Simulation summary

AlMoO₆Sb (P3̄1c, #163); DFT (r2SCAN); magnitude of the Mo quadrupole coupling constant: 7.95 MHz; highest Mo NQR frequency: 2.38 MHz; V_zz(Sb): 3.95 ×10²¹ V/m²; EFG asymmetry (Sb): 0.03; magnitude of the Sb quadrupole coupling constant: 51.9 MHz; highest Sb NQR frequency: 15.6 MHz
In₂Mg₂Sn₃ (Cmmm, #65); DFT (r2SCAN); magnitude of the In quadrupole coupling constant: 99.1 MHz; highest In NQR frequency: 16.5 MHz
NH₄MnPO₄·H₂O (Pnma, #62); r2SCAN+U+rVV10; magnitude of the Mn quadrupole coupling constant: 7.35 MHz; highest Mn NQR frequency: 1.97 MHz; V_zz(P): -1.65 ×10²¹ V/m²; EFG asymmetry (P): 0.92
BaCaSb₂Zn (Cmc2₁, #36); r2SCAN+rVV10; magnitude of the Ca quadrupole coupling constant: 1.17 MHz; highest Ca NQR frequency: 0.250 MHz; V_zz(Zn): 1.97 ×10²¹ V/m²; EFG asymmetry (Zn): 0.78; magnitude of the Zn quadrupole coupling constant: 5.82 MHz; highest Zn NQR frequency: 1.60 MHz
AlBiO₆Rh (P3̄1c, #163); DFT (r2SCAN); magnitude of the Al quadrupole coupling constant: 1.11 MHz; highest Al NQR frequency: 0.333 MHz; V_zz(Rh): 4.51 ×10²¹ V/m²; EFG asymmetry (Rh): 0.00; V_zz(O): 9.83 ×10²¹ V/m²; EFG asymmetry (O): 0.87
GeSe₃TeZr (Cmc2₁, #36); r2SCAN+rVV10; magnitude of the Ge quadrupole coupling constant: 57.8 MHz; highest Ge NQR frequency: 9.59 MHz; V_zz(Te): -28.9 ×10²¹ V/m²; EFG asymmetry (Te): 0.44
MgNb₄O₁₂V (P1, #1); r2SCAN+U; magnitude of the V quadrupole coupling constant: 3.03 MHz; highest V NQR frequency: 0.642 MHz
Ba₂In₂Sb₄Sr (C2/m, #12); r2SCAN+rVV10; magnitude of the Sr quadrupole coupling constant: 37.5 MHz; highest Sr NQR frequency: 6.25 MHz; V_zz(In): -7.05 ×10²¹ V/m²; EFG asymmetry (In): 0.73; magnitude of the In quadrupole coupling constant: 132 MHz; highest In NQR frequency: 20.9 MHz
Ga₂Ir₂Zn (P4/mbm, #127); DFT (r2SCAN); magnitude of the Ga quadrupole coupling constant: 26.2 MHz; highest Ga NQR frequency: 13.9 MHz
B₃NiSc (Cmcm, #63); DFT (r2SCAN); magnitude of the Ni quadrupole coupling constant: 11.0 MHz; highest Ni NQR frequency: 5.73 MHz
Ca3B2N4 (Immm); DFT (r2SCAN); magnitude of the N quadrupole coupling constant: 0.854 MHz; highest N NQR frequency: 0.729 MHz
AsMg₄RbSb₂ (P4/mmm, #123); r2SCAN+rVV10; magnitude of the Mg quadrupole coupling constant: 8.36 MHz; highest Mg NQR frequency: 2.47 MHz; V_zz(Sb): 3.75 ×10²¹ V/m²; EFG asymmetry (Sb): 0.00; magnitude of the Sb quadrupole coupling constant: 49.3 MHz; highest Sb NQR frequency: 14.8 MHz
AlFe₆Ti (P4/mmm, #123); DFT (r2SCAN); magnitude of the Al quadrupole coupling constant: 0.509 MHz; highest Al NQR frequency: 0.153 MHz
Cs2CaCe2Se6 (C2/m); r2SCAN+rVV10; magnitude of the Ca quadrupole coupling constant: 0.957 MHz; highest Ca NQR frequency: 0.204 MHz; V_zz(Ce): 5.22 ×10²¹ V/m²; EFG asymmetry (Ce): 0.05
AsCu₂La₂O₂S (P4mm, #99); DFT (r2SCAN); magnitude of the As quadrupole coupling constant: 98.4 MHz; highest As NQR frequency: 49.2 MHz; V_zz(O): 0.88 ×10²¹ V/m²; EFG asymmetry (O): 0.09; magnitude of the O quadrupole coupling constant: 0.546 MHz; highest O NQR frequency: 0.164 MHz
SrAu2Ge2 (I4/mmm); DFT (r2SCAN); magnitude of the Ge quadrupole coupling constant: 17.4 MHz; highest Ge NQR frequency: 2.90 MHz
Br₂ClIn₂Tl (I4/mmm, #139); r2SCAN+rVV10; magnitude of the Cl quadrupole coupling constant: 0.142 MHz; highest Cl NQR frequency: 0.071 MHz
AlMg₁₄O₁₆Zn (Pmmm, #47); DFT (r2SCAN); magnitude of the Al quadrupole coupling constant: 16.2 MHz; highest Al NQR frequency: 4.65 MHz
GaMg₂SiSr (I4mm, #107); DFT (r2SCAN); magnitude of the Mg quadrupole coupling constant: 3.71 MHz; highest Mg NQR frequency: 1.08 MHz; V_zz(Ga): -1.33 ×10²¹ V/m²; EFG asymmetry (Ga): 0.00; magnitude of the Ga quadrupole coupling constant: 5.51 MHz; highest Ga NQR frequency: 2.75 MHz
EuNi₂P₂ (I4/mmm, #139); DFT (r2SCAN); magnitude of the Ni quadrupole coupling constant: 5.43 MHz; highest Ni NQR frequency: 2.72 MHz; V_zz(P): 6.96 ×10²¹ V/m²; EFG asymmetry (P): 0.00
Al₂Au₂Ba (I4/mmm, #139); DFT (r2SCAN); magnitude of the Al quadrupole coupling constant: 2.53 MHz; highest Al NQR frequency: 0.758 MHz
C14H14ClN3O (P-1); r2SCAN+rVV10; magnitude of the Cl quadrupole coupling constant: 68.8 MHz; highest Cl NQR frequency: 34.4 MHz
Sc3CoGa3Si2 (P-62m); DFT (r2SCAN); magnitude of the Co quadrupole coupling constant: 43.4 MHz; highest Co NQR frequency: 9.30 MHz; V_zz(Ga): -7.67 ×10²¹ V/m²; EFG asymmetry (Ga): 0.14; magnitude of the Ga quadrupole coupling constant: 31.7 MHz; highest Ga NQR frequency: 15.9 MHz
Ba₃O₉Ru₂ (R3̄c, #167); DFT (r2SCAN); magnitude of the Ru quadrupole coupling constant: 31.0 MHz; highest Ru NQR frequency: 9.30 MHz